* Y3MgRh4 [R-3m, no. 166]: r2SCAN meta-GGA width of hyperbolic range 0.00 eV, mean interband ε2 from 800 to 2500 nm 36
* ZnGa6Sn2 [C2/m, no. 12]: r2SCAN meta-GGA width of hyperbolic range 0.00 eV, mean interband ε2 from 800 to 2500 nm 75
* SrPdAgSb2 [P4/nmm, no. 129]: r2SCAN meta-GGA width of hyperbolic range 0.00 eV, mean interband ε2 from 800 to 2500 nm 29
* Ti6GeBi2 [P-62m, no. 189]: r2SCAN meta-GGA width of hyperbolic range 0.00 eV, mean interband ε2 from 800 to 2500 nm 41
* ScHfRh2 [P4/mmm, no. 123]: r2SCAN meta-GGA width of hyperbolic range 0.00 eV, mean interband ε2 from 800 to 2500 nm 20
* SrMgGa2Al2 [P-3m1, no. 164]: r2SCAN meta-GGA width of hyperbolic range 0.00 eV, mean interband ε2 from 800 to 2500 nm 23
* PtIrTe3 [R-3m, no. 166]: r2SCAN+rVV10 width of hyperbolic range 0.00 eV, mean interband ε2 from 800 to 2500 nm 28
* Ba2Pd4InSb3 [P-4m2, no. 115]: r2SCAN meta-GGA width of hyperbolic range 0.00 eV, mean interband ε2 from 800 to 2500 nm 28